Computed values

r²SCAN gives DyLiO₁₂P₄ [C2/c, No. 15] a position of the strongest infrared absorption band of 1036 cm^-1, an intensity of the strongest IR band of 2828 km/mol, a total integrated IR intensity of 13299 km/mol and a frequency of the highest polar LO mode of 1338 cm^-1.

r²SCAN predicts that HLiO₃Se [P2₁2₁2₁, No. 19] has a position of the strongest infrared absorption band of 2864 cm^-1, an intensity of the strongest IR band of 1610 km/mol, a total integrated IR intensity of 5092 km/mol and a frequency of the highest polar LO mode of 2966 cm^-1.

r2SCAN+rVV10 and r2SCAN predicts that S₃Sr₄Te [R-3m, No. 166] has a position of the strongest infrared absorption band of 181 cm^-1, an intensity of the strongest IR band of 1500 km/mol, a total integrated IR intensity of 2481 km/mol and a frequency of the highest polar LO mode of 275 cm^-1.

r²SCAN gives Mg₂O₇S₂ [P-1, No. 2] a position of the strongest infrared absorption band of 821 cm^-1, an intensity of the strongest IR band of 873 km/mol, a total integrated IR intensity of 6595 km/mol and a frequency of the highest polar LO mode of 1300 cm^-1.

r2SCAN+U and HSE06 predicts that langasite Ba₃Co₃O₁₄P₂Te has a position of the strongest infrared absorption band of 989 cm^-1, an intensity of the strongest IR band of 2469 km/mol, a total integrated IR intensity of 14224 km/mol and a frequency of the highest polar LO mode of 1097 cm^-1.

r2SCAN+rVV10 and r2SCAN predicts that Tl₂(C₂H₂O₄)(C₂O₄) [P2₁/c, No. 14] has a position of the strongest infrared absorption band of 2637 cm^-1, an intensity of the strongest IR band of 6424 km/mol, a total integrated IR intensity of 18538 km/mol and a frequency of the highest polar LO mode of 2733 cm^-1.

r2SCAN+rVV10 and r2SCAN gives CaAl6(SO4)4(OH)12 [R-3m] a position of the strongest infrared absorption band of 1089 cm^-1, an intensity of the strongest IR band of 8258 km/mol, a total integrated IR intensity of 38497 km/mol and a frequency of the highest polar LO mode of 3668 cm^-1.

r2SCAN+rVV10 and r2SCAN predicts that LaSe₃Y [Pnma, No. 62] has a position of the strongest infrared absorption band of 162 cm^-1, an intensity of the strongest IR band of 603 km/mol, a total integrated IR intensity of 1679 km/mol and a frequency of the highest polar LO mode of 237 cm^-1.

r2SCAN+rVV10 and r2SCAN predicts that Au₂S₂Sb [C2/m, No. 12] has a position of the strongest infrared absorption band of 277 cm^-1, an intensity of the strongest IR band of 131 km/mol, a total integrated IR intensity of 563 km/mol and a frequency of the highest polar LO mode of 357 cm^-1.

r2SCAN+rVV10 and HSE06 gives Al₄MnSe₈Zn [P-4, No. 81] a position of the strongest infrared absorption band of 370 cm^-1, an intensity of the strongest IR band of 1121 km/mol, a total integrated IR intensity of 4148 km/mol and a frequency of the highest polar LO mode of 402 cm^-1.

r²SCAN predicts that CN₂O₂Y₂ [P6₃/mmc, No. 194] has a position of the strongest infrared absorption band of 2134 cm^-1, an intensity of the strongest IR band of 3488 km/mol, a total integrated IR intensity of 7647 km/mol and a frequency of the highest polar LO mode of 2229 cm^-1.

r²SCAN gives Ba3In2O5Cl2 [I4/mmm] a position of the strongest infrared absorption band of 240 cm^-1, an intensity of the strongest IR band of 2062 km/mol, a total integrated IR intensity of 6409 km/mol and a frequency of the highest polar LO mode of 729 cm^-1.

r2SCAN+rVV10 and r2SCAN predicts that HgC4N2H4Cl2 [C2/m] has a position of the strongest infrared absorption band of 1436 cm^-1, an intensity of the strongest IR band of 295 km/mol, a total integrated IR intensity of 1254 km/mol and a frequency of the highest polar LO mode of 3187 cm^-1.

r2SCAN+rVV10 and HSE06 predicts that CsGdS₂ [R-3m, No. 166] has a position of the strongest infrared absorption band of 171 cm^-1, an intensity of the strongest IR band of 1139 km/mol, a total integrated IR intensity of 1462 km/mol and a frequency of the highest polar LO mode of 287 cm^-1.

r²SCAN gives rutile F₂Mg a position of the strongest infrared absorption band of 461 cm^-1, an intensity of the strongest IR band of 326 km/mol, a total integrated IR intensity of 804 km/mol and a frequency of the highest polar LO mode of 623 cm^-1.

r2SCAN+U and PBEsol+U predicts that LuNiO3 [P21/c] has a position of the strongest infrared absorption band of 505 cm^-1, an intensity of the strongest IR band of 430 km/mol, a total integrated IR intensity of 3465 km/mol and a frequency of the highest polar LO mode of 620 cm^-1.